DFT results

r²SCAN+U run on cubic CaMn7O12 finished: volume-normalised absorption cross-section of a small spherical particle in water over 400–700 nm = 12 μm²/μm³, volume-normalised absorption cross-section of a small spherical particle in water over 700–1350 nm = 19 μm²/μm³